According to r²SCAN, LaZrSbO6 [P312, No. 149] (nonmagnetic calculation) has a ρ of 5.69 g/cc and an energy of cohesion of 6.15 eV per atom.
According to dielectric-dependent PBE0, amorphous Si0.7Be0.3O1.7 on GaN (remark: a learned potential made the glass) has a calculated dielectric film band gap (E_g) of 9.05 eV.
At the r2SCAN+rVV10 level, Si0.63La0.37O1.105N0.473 glass (remark: a learned potential made the glass) shows an electronic dielectric constant of 3.62 and a relative permittivity ε_r (static) of 13.6.
At the r²SCAN level, NiPtAl4 [P4/mmm] (1 + 1 superlattice) shows a V/N of 16.0 Å^3/atom.
According to PBEsol, K2LiScI2Br4 [I4/m, No. 87] (under biaxial strain of -0.75% in the (110) plane) has a static dielectric constant ε_0 of 11.6.
According to r2SCAN+rVV10, Zn3Ru8Te19 [Cmc21] has a calculated E_gap of 0.20 eV.
According to r²SCAN, intermetallic Sc6RhBi2 [P-62m, No. 189] has a total magnetic moment per atom of 0.36 μB/atom.
According to r²SCAN, Na substituting for Zr (Na_Zr) in ZrRu3C (zirconium ruthenium carbide) [Pm-3m, No. 221] (1 of 8 replaced) has a ΔE_sub of 3.51 eV.
According to r2SCAN+rVV10, MnMo6Te6 [C2/m] has a C11 of 81.7 GPa, a C12 of 26.6 GPa, a C13 of 15.0 GPa, a C22 of 212 GPa, a C23 of 10.7 GPa and a C33 of 35.0 GPa.
According to r²SCAN, a (103)-oriented surface of Th2N2Te [I4/mmm, No. 139] (outermost layer N, subsurface Th2Te) has a γ_surf of 0.88 J m-2.
According to HSE06+SOC, YTa3N6 (yttrium tantalum nitride) [P2_1/m, No. 11] has an intrinsic thermopower at 900 K with a scattering rate proportional to the density of states of -374 uV/K.
At the r²SCAN level, Pd8Sb2As [C2/m, No. 12] shows a n(Pd 4d) per atom summed over filled states of 9.3, a Pd 4d-band center vs. E_F (occupied states) of -3.08 eV, a n(Sb 5s) per atom summed over filled states of 1.5, a Sb 5s-band center vs. E_F (occupied states) of -10.49 eV, a n(Sb 5p) per atom summed over filled states of 3.2 and a Sb 5p-band center vs. E_F (occupied states) of -4.58 eV.
At the r²SCAN level, TaWMo4CuIr [Pmm2, No. 25] (under biaxial strain of +2% in the (010) plane) shows a cell parameter a of 5.029 Å, a lattice parameter b of 4.895 Å, a lattice parameter c of 5.126 Å, a ρ of 13.22 g/cc, an average nearest-neighbor distance of 2.552 Å and a shortest Cu–neighbor distance in the first coordination shell of 2.747 Å.
According to r2SCAN+SOC, Cu5Cr2O2(PO4)4 [C2/m] has a local orbital moment on Cr with [0.16 0 1] as the spin quantisation axis of -0.026 Bohr magnetons and a Cr orbital magnetic moment (spin quantization axis along b) of -0.025 Bohr magnetons.
At the r²SCAN level, intermetallic Ta2VRu [P4/mmm, No. 123] shows an E_f of -0.35 eV per atom.
At the vdW-DF-cx level, filled skutterudite CeFe4P12 [Im-3] shows an elastic modulus C33 of 375 GPa, an elastic modulus C44 of 132 GPa and an elastic modulus C66 of 132 GPa.